Y3RuGe2 (Pnma) / DFT (r2SCAN) / 4p orbital population per Ge atom (occupied states): 3.1 / DOS-weighted average of E − EF over occupied Ge 4p states: -2.24 eV